| compound | space group | theory | result |
|---|---|---|---|
| V$_{4}$Cr$_{2}$N$_{3}$ | C2 | GGA-PBEsol | volume of the conventional unit cell (Z = 2) 177.7 Å³ |
| ZrAl | P6mm | r2SCAN meta-GGA | volume of the conventional unit cell (Z = 7) 270.8 Å³; volume per atom 19.34 Å³ |
| YRhNiB$_{2}$C | I$\bar{4}$m2 | GGA-PBEsol | volume of the conventional unit cell 135.2 Å³; number of atoms in the cell 12; volume per atom 11.27 Å³ |
| HgMnGeS$_{3}$ | Cmcm | r2SCAN meta-GGA | volume of the conventional unit cell (24 atoms) 491.5 Å³ |
| AgCuGa2Se4 | Amm2 | revTPSS | volume of the conventional unit cell (16 atoms) 373.8 Å³; volume per atom 23.36 Å³ |
| Mg$_{2}$AlCr$_{3}$Te$_{8}$ | P$\bar{4}$m2 | r2SCAN meta-GGA | volume of the conventional unit cell (14 atoms) 375.3 Å³; volume per atom 26.81 Å³ |
| Ag$_{2}$HgSnS$_{2}$Se$_{2}$ | Fmm2 | GGA-PBEsol | volume of the conventional unit cell (32 atoms) 819.3 Å³ |
| Zr3TiO8 | Fmm2 | r2SCAN+rVV10 | volume of the conventional unit cell 527.5 Å³; number of formula units Z 4; volume per atom 10.99 Å³ |
| Ba3Fe2PbS9 | P-3m1 | GGA-PBEsol | volume of the conventional unit cell 344.4 Å³; number of formula units Z 1 |
| RhHfF7 | P21/c | r2SCAN meta-GGA | volume of the conventional unit cell (Z = 4) 455.0 Å³; volume per atom 12.64 Å³ |
| ZnSe | P42/mnm | rSCAN | volume of the conventional unit cell 190.8 Å³; number of atoms in the cell 8 |
| MgOsGe2 | Cmcm | r2SCAN meta-GGA | volume of the conventional unit cell 255.0 Å³; number of atoms in the cell 16 |
| Al$_{4}$GaN$_{5}$ | Immm | r2SCAN+D4 | volume of the conventional unit cell (20 atoms) 167.9 Å³ |
| Y$_{3}$O$_{4}$ | C2/m | r2SCAN+rVV10 | volume of the conventional unit cell (28 atoms) 415.2 Å³ |
| Mn4BrClI10 | Imm2 | r2SCAN+rVV10 | volume of the conventional unit cell 1069 Å³; number of formula units Z 2 |
| PtPdNi$_{2}$Ge$_{4}$ | Pm | PET-OMat-S (machine-learned potential) | volume of the conventional unit cell (Z = 1) 122.7 Å³ |
| CoSc$_{2}$S$_{4}$ | Fd$\bar{3}$m | r2SCAN meta-GGA | volume of the conventional unit cell 1140 Å³; number of formula units Z 8; volume per atom 20.35 Å³ |
| Li$_{4}$CuNCl$_{2}$ | Immm | GGA-PBEsol | volume of the conventional unit cell (Z = 2) 245.0 Å³ |
| SnSi$_{3}$ | P3m1 | PET-OMAD-S (machine-learned potential) | volume of the conventional unit cell 92.99 Å³; number of atoms in the cell 4; volume per atom 23.25 Å³ |
| GaAl$_{3}$Sb$_{4}$ | R3m | HSE06 hybrid DFT | volume of the conventional unit cell (hexagonal axes, 24 atoms) 702.0 Å³; volume per atom 29.25 Å³ |
| AsI | C2/m | r2SCAN+rVV10 | volume of the conventional unit cell 520.0 Å³; number of atoms in the cell 16; volume per atom 32.50 Å³ |
| CsTlLi2Br4 | I-42m | r2SCAN meta-GGA | volume of the conventional unit cell (Z = 2) 542.5 Å³ |
| CuAgHgSiS$_{4}$ | Pc | PET-OMat-S (machine-learned potential) | volume of the conventional unit cell 339.8 Å³; number of formula units Z 2 |
| TaPd$_{2}$Ge$_{3}$ | P2$_{1}$/m | r2SCAN meta-GGA | volume of the conventional unit cell 393.1 Å³; number of formula units Z 4; volume per atom 16.38 Å³ |
| HfNb3C | Pnma | r2SCAN meta-GGA | volume of the conventional unit cell 319.4 Å³; number of atoms in the cell 20 |
| InGaSb4 | Cm | r2SCAN+rVV10 | volume of the conventional unit cell 4859 Å³; number of formula units Z 26 |
| Sc$_{16}$IrC$_{8}$ | P$\bar{3}$m1 | r2SCAN meta-GGA | volume of the conventional unit cell (Z = 1) 449.7 Å³; volume per atom 17.99 Å³ |
| Cu$_{4}$Ga$_{5}$Al | P$\bar{3}$m1 | r2SCAN meta-GGA | volume of the conventional unit cell 148.5 Å³; number of formula units Z 1 |
| Ti3HfIn2 | P4/mmm | r2SCAN meta-GGA | volume of the conventional unit cell (6 atoms) 116.4 Å³ |
| Ba2SrB2O6 | R-3m | AM05 | volume of the conventional unit cell (hexagonal axes) 492.4 Å³; number of formula units Z 3 |
| PdTeSe | P3m1 | rev-vdW-DF2 | volume of the conventional unit cell 205.8 Å³; number of formula units Z 3 |
| Cd4SeTe3 | R-3m | DFT-LDA | volume of the conventional unit cell (hexagonal axes) 602.4 Å³; number of atoms in the cell 24 |